r2SCAN+rVV10 run on rock-salt NdTe(100)/tetragonal TaP(001), fit 4 finished: shortest interfacial contact distance = 3.13 Å, ΔΦ (NdTe relative to TaP) = -1.68 eV
r2SCAN+rVV10 run on Pmmn Cu3Al(001) on Pnma SrCaSn(001) finished: shortest interfacial contact distance = 2.68 Å, dipole potential step across the interface = 2.12 eV
r2SCAN+rVV10 run on Pm-3m RuAl(110) on F-43m BN(110) finished: shortest interfacial contact distance = 2.11 Å, dipole potential step across the interface = -0.64 eV
r2SCAN+rVV10 run on L12 NbRh3(100)/skutterudite IrAs3(100) finished: shortest interfacial contact distance = 2.31 Å, dipole potential step across the interface = -0.39 eV
r2SCAN+rVV10 run on fcc Al(111)/tetragonal NbP(001) finished: shortest interfacial contact distance = 2.65 Å
r2SCAN+rVV10 run on α-Ga(001)/cubic K2PdCl6(111) finished: shortest interfacial contact distance = 2.29 Å, dipole potential step across the interface = -1.66 eV
r2SCAN+rVV10 run on bcc Na(110)/orthorhombic Pd7Se4(010), fit 3 finished: shortest interfacial contact distance = 2.63 Å
r2SCAN+rVV10 run on Im-3m Ta(110) on Fm-3m KCl(100), fit 2 finished: shortest interfacial contact distance = 2.67 Å, dipole potential step across the interface = 2.35 eV